Simulation summary

With r2SCAN with HSE06 band edges, we obtain for chlorine substituting for oxygen (Cl_O) in La2 O7 Si2 (P1) (Wyck. 1a, frac. coords. 0.64 0.04 0.01, most defect-favoring growth limit) (remark: further charges may be stable) a formation energy with the Fermi level at midgap of 1.54 eV.
Calculations on nitrogen substituting for sulfur (N_S) in Ga2 S4 Te1 (I4/m) (at the allowed chemical potentials that minimize its formation energy) with r2SCAN+rVV10 with HSE06 band edges (remark: further charges may be stable) yield a formation energy with the Fermi level at midgap of 2.53 eV.
Calculations on a hydrogen interstitial (H_i) in Au1 K5 P2 (P6_3/mmc) (at the allowed chemical potentials that minimize its formation energy) with r2SCAN+rVV10 with HSE06 band edges (remark: further charges may be stable) yield a formation energy with the Fermi level at midgap of 0.77 eV.
Calculations on a magnesium-site vacancy (V_Mg) in B8 MgTe (at the allowed chemical potentials that minimize its formation energy) with r2SCAN+rVV10 with HSE06 band edges yield a formation energy with the Fermi level at midgap of 0.72 eV.
Calculations on fluorine substituting for sulfur (F_S) in 8H-ZnS (P6_3mc) (2b site (1/3, 2/3, 0.84), under the growth conditions most favorable for the defect) with r2SCAN with HSE06 band edges (remark: further charges may be stable) yield a formation energy with the Fermi level at midgap of 1.00 eV.
With r2SCAN with HSE06 band edges, we obtain for zirconium substituting for yttrium (Zr_Y) in O6 W1 Y2 (P2_12_12_1) (Wyck. 4a, frac. coords. 0.02 0.1 0.47, most defect-favoring growth limit) (remark: further charges may be stable) a formation energy with the Fermi level at midgap of -0.79 eV.
With r2SCAN with HSE06 band edges, we obtain for an oxygen-site vacancy (V_O) in O5 Se2 Zn1 (Pbcn) (Wyckoff 8d, x = 0.2, y = 0.21, z = 0.16, at equilibrium with the competing phases the host would decompose into) (remark: further charges may be stable) a formation energy with the Fermi level at midgap of 1.29 eV.
Calculations on iodine on a lattice site (I_C) in cubic diamond (C) (at the allowed chemical potentials that minimize its formation energy) with r2SCAN with HSE06 band edges yield a formation energy with the Fermi level at midgap of 24.46 eV.
With r2SCAN with HSE06 band edges, we obtain for selenium substituting for antimony (Se_Sb) in half-Heusler NbRuSb (F-43m) (at the allowed chemical potentials that minimize its formation energy) (remark: further charges may be stable) a formation energy with the Fermi level at midgap of 0.74 eV.
With r2SCAN with HSE06 band edges, we obtain for fluorine substituting for oxygen (F_O) in kyawthuite (BiSbO4) (8f (0.1, 0.09, 0.96), growth conditions giving the lowest defect formation energy) a formation energy with the Fermi level at midgap of -0.15 eV.
Calculations on an indium antisite on the lanthanum site (In_La) in layered perovskite BaLa2In2O7 (at the allowed chemical potentials that minimize its formation energy) with r2SCAN with HSE06 band edges yield a formation energy with the Fermi level at midgap of 0.93 eV.
With r2SCAN with HSE06 band edges, we obtain for a hydrogen interstitial (H_i) in As1 Cu1 Mg1 (P4/nmm) (at the allowed chemical potentials that minimize its formation energy) a formation energy with the Fermi level at midgap of 1.99 eV.
With r2SCAN with HSE06 band edges, we obtain for Co on Si's site in 6H-SiC (P63mc) (site 2b at 1/3 2/3 0.17, in the growth that favours it most) a formation energy with the Fermi level at midgap of 3.77 eV.
With r2SCAN+rVV10 with HSE06 band edges, we obtain for P on As's site in monoclinic SiAs (C2/m) (site 4i at 0.33 0 0.33, in the growth that favours it most) a formation energy with the Fermi level at midgap of -0.01 eV.
With r2SCAN with HSE06 band edges, we obtain for Fe on Ga's site in CdGa4As4S (R3m) (site 3a at 0 0 0.6, in the growth that favours it most) a formation energy with the Fermi level at midgap of 0.64 eV.
With r2SCAN with HSE06 band edges, we obtain for a native phosphorus interstitial (P_i) in ordered Ga0.75Al0.25P (I-42m) (at the allowed chemical potentials that minimize its formation energy) a formation energy with the Fermi level at midgap of 3.57 eV.
With r2SCAN+rVV10 with HSE06 band edges, we obtain for Ge vacancy in Ge3F8 (P21/c) (site 4e at 0.37 0.09 0.33, in the growth that favours it most) (remark: further charges may be stable) a formation energy with the Fermi level at midgap of 0.45 eV.
With r2SCAN+rVV10 with HSE06 band edges, we obtain for Al vacancy in InAl2As3 (Cc) (site 4a at 0.0 0.25 0.5, in the growth that favours it most) (remark: further charges may be stable) a formation energy with the Fermi level at midgap of 2.74 eV.
Calculations on magnesium substituting for copper (Mg_Cu) in Cu1 In1 O8 W2 (C2/c) (at the allowed chemical potentials that minimize its formation energy) with r2SCAN with HSE06 band edges (remark: further charges may be stable) yield a formation energy with the Fermi level at midgap of 0.38 eV.
Calculations on a calcium antisite on the hafnium site (Ca_Hf) in orthorhombic perovskite CaHfS3 (at the allowed chemical potentials that minimize its formation energy) with r2SCAN with HSE06 band edges (remark: further charges may be stable) yield a formation energy with the Fermi level at midgap of 1.07 eV.
Calculations on As on P's site in Sr5P8 (C2/m) (site 4i at 0.29 0 0.74, in the growth that favours it most) with r2SCAN+rVV10 with HSE06 band edges yield a formation energy with the Fermi level at midgap of 0.03 eV.
With r2SCAN+rVV10 with HSE06 band edges, we obtain for beryllium substituting for aluminum (Be_Al) in Al2 Mg1 Se4 (R-3m) (at the allowed chemical potentials that minimize its formation energy) (remark: further charges may be stable) a formation energy with the Fermi level at midgap of 0.08 eV.
Calculations on a hydrogen interstitial (H_i) in Cd1 Ga4 Sb4 Se1 (R3m) (at the allowed chemical potentials that minimize its formation energy) with r2SCAN+rVV10 with HSE06 band edges yield a formation energy with the Fermi level at midgap of 1.86 eV.
Calculations on interstitial H in KC3O4N3 (C2/m) (in equilibrium with the phases into which the crystal would decompose) with r2SCAN with HSE06 band edges yield a formation energy with the Fermi level at midgap of 0.65 eV.